Simulation summary

| compound | space group | functional | remark | result |
|---|---|---|---|---|
| 3R beta-CuSCN | R3m | r2SCAN | signs depend on the cell's orientation | electronic contribution to the Pockels coefficient r33 3.18 pm/V; electronic contribution to the Pockels coefficient r13 -1.95 pm/V; electronic contribution to the Pockels coefficient r51 -1.18 pm/V; electronic contribution to the Pockels coefficient r22 1.56 pm/V |
| Zn2Al2S5 | P21 | r2SCAN | signs depend on the cell's orientation | electronic contribution to the Pockels coefficient r22 1.29 pm/V; electronic contribution to the Pockels coefficient r32 -0.70 pm/V; electronic contribution to the Pockels coefficient r12 -0.65 pm/V; electronic contribution to the Pockels coefficient r43 -0.69 pm/V; electronic contribution to the Pockels coefficient r61 -0.64 pm/V; electronic contribution to the Pockels coefficient r41 -0.02 pm/V |
| K2Be2Si6O15 | Cmc21 | r2SCAN | signs depend on the cell's orientation | electronic contribution to the Pockels coefficient r23 -0.09 pm/V; electronic contribution to the Pockels coefficient r51 0.01 pm/V; electronic contribution to the Pockels coefficient r13 0.01 pm/V; electronic contribution to the Pockels coefficient r42 -0.09 pm/V; electronic contribution to the Pockels coefficient r33 -0.01 pm/V |
| Ca10V6O25 | P-6 | r2SCAN | signs depend on the cell's orientation | electronic contribution to the Pockels coefficient r11 0.47 pm/V; electronic contribution to the Pockels coefficient r22 -0.26 pm/V |
| BeS (beryllium monosulfide) | R3m | r2SCAN | signs depend on the cell's orientation | electronic contribution to the Pockels coefficient r33 -0.52 pm/V; electronic contribution to the Pockels coefficient r22 -0.28 pm/V; electronic contribution to the Pockels coefficient r13 0.24 pm/V; electronic contribution to the Pockels coefficient r51 0.24 pm/V |
| Ba2Ti6O11N2 | Cm | r2SCAN | signs depend on the cell's orientation | electronic contribution to the Pockels coefficient r13 -0.25 pm/V; electronic contribution to the Pockels coefficient r33 -0.13 pm/V; electronic contribution to the Pockels coefficient r62 0.01 pm/V; electronic contribution to the Pockels coefficient r51 -0.21 pm/V; electronic contribution to the Pockels coefficient r53 -0.09 pm/V; electronic contribution to the Pockels coefficient r11 -0.31 pm/V |
| La3Y5O12 | P1 | r2SCAN | signs depend on the cell's orientation | electronic contribution to the Pockels coefficient r11 0.09 pm/V; electronic contribution to the Pockels coefficient r43 -0.13 pm/V; electronic contribution to the Pockels coefficient r22 0.10 pm/V; electronic contribution to the Pockels coefficient r32 -0.12 pm/V; electronic contribution to the Pockels coefficient r13 0.01 pm/V; electronic contribution to the Pockels coefficient r53 -0.06 pm/V |
| Sr2P6O17 | P21 | r2SCAN | signs depend on the cell's orientation | electronic contribution to the Pockels coefficient r22 0.19 pm/V; electronic contribution to the Pockels coefficient r32 -0.08 pm/V; electronic contribution to the Pockels coefficient r61 -0.07 pm/V; electronic contribution to the Pockels coefficient r63 0.08 pm/V; electronic contribution to the Pockels coefficient r41 0.09 pm/V; electronic contribution to the Pockels coefficient r12 -0.07 pm/V |
| Cd3BeO4 | Pmn21 | r2SCAN | signs depend on the cell's orientation | electronic contribution to the Pockels coefficient r33 -4.07 pm/V; electronic contribution to the Pockels coefficient r13 2.96 pm/V; electronic contribution to the Pockels coefficient r51 2.97 pm/V; electronic contribution to the Pockels coefficient r42 2.36 pm/V; electronic contribution to the Pockels coefficient r23 2.37 pm/V |
| GaPSe3S | P1 | r2SCAN and r2SCAN+rVV10 | signs depend on the cell's orientation | electronic contribution to the Pockels coefficient r52 -3.69 pm/V; electronic contribution to the Pockels coefficient r41 -3.72 pm/V; electronic contribution to the Pockels coefficient r63 -3.88 pm/V; electronic contribution to the Pockels coefficient r51 2.03 pm/V; electronic contribution to the Pockels coefficient r13 2.09 pm/V; electronic contribution to the Pockels coefficient r23 -1.94 pm/V |
| AsOF3 (arsenic oxide trifluoride) | P1 | r2SCAN and r2SCAN+rVV10 | signs depend on the cell's orientation | electronic contribution to the Pockels coefficient r11 -1.75 pm/V; electronic contribution to the Pockels coefficient r22 0.33 pm/V; electronic contribution to the Pockels coefficient r51 -0.19 pm/V; electronic contribution to the Pockels coefficient r33 -0.15 pm/V; electronic contribution to the Pockels coefficient r31 0.38 pm/V; electronic contribution to the Pockels coefficient r13 -0.15 pm/V |
| CuGaGeS4 | I-4 | r2SCAN | signs depend on the cell's orientation | electronic contribution to the Pockels coefficient r41 -1.86 pm/V; electronic contribution to the Pockels coefficient r63 -1.78 pm/V; electronic contribution to the Pockels coefficient r13 -0.60 pm/V; electronic contribution to the Pockels coefficient r51 -0.62 pm/V |
| SrTiTeO6 | P312 | r2SCAN | signs depend on the cell's orientation | electronic contribution to the Pockels coefficient r22 -0.85 pm/V; electronic contribution to the Pockels coefficient r41 0.00 pm/V |
| ZrTi2O6 | P1 | r2SCAN | signs depend on the cell's orientation | electronic contribution to the Pockels coefficient r63 0.14 pm/V; electronic contribution to the Pockels coefficient r41 0.14 pm/V; electronic contribution to the Pockels coefficient r11 0.01 pm/V; electronic contribution to the Pockels coefficient r21 -0.03 pm/V; electronic contribution to the Pockels coefficient r31 0.00 pm/V; electronic contribution to the Pockels coefficient r33 -0.04 pm/V |
| CuInSe2 (copper indium selenide) | I-42m | r2SCAN and r2SCAN+rVV10 | signs depend on the cell's orientation | electronic contribution to the Pockels coefficient r41 2.37 pm/V; electronic contribution to the Pockels coefficient r63 2.40 pm/V |
| In3PS3 | Pmn21 | r2SCAN and r2SCAN+rVV10 | signs depend on the cell's orientation | electronic contribution to the Pockels coefficient r51 -2.92 pm/V; electronic contribution to the Pockels coefficient r13 -2.83 pm/V; electronic contribution to the Pockels coefficient r23 2.59 pm/V; electronic contribution to the Pockels coefficient r42 2.62 pm/V; electronic contribution to the Pockels coefficient r33 -0.79 pm/V |
| C24H20BRb (RbBPh4) | I-42m | r2SCAN and r2SCAN+rVV10 | signs depend on the cell's orientation | electronic contribution to the Pockels coefficient r41 -0.27 pm/V; electronic contribution to the Pockels coefficient r63 -0.27 pm/V |
| Sr2ZnAs2 | Cmc21 | r2SCAN and r2SCAN+rVV10 | signs depend on the cell's orientation | electronic contribution to the Pockels coefficient r42 -0.50 pm/V; electronic contribution to the Pockels coefficient r13 0.40 pm/V; electronic contribution to the Pockels coefficient r51 0.40 pm/V; electronic contribution to the Pockels coefficient r33 1.78 pm/V; electronic contribution to the Pockels coefficient r23 -0.52 pm/V |
| Cs2Ba2(CO3)3 | I213 | r2SCAN | signs depend on the cell's orientation | electronic contribution to the Pockels coefficient r41 0.14 pm/V |
| Zn3BeS4 | R3m | r2SCAN | signs depend on the cell's orientation | electronic contribution to the Pockels coefficient r33 1.24 pm/V; electronic contribution to the Pockels coefficient r22 0.82 pm/V; electronic contribution to the Pockels coefficient r51 -0.57 pm/V; electronic contribution to the Pockels coefficient r13 -0.57 pm/V |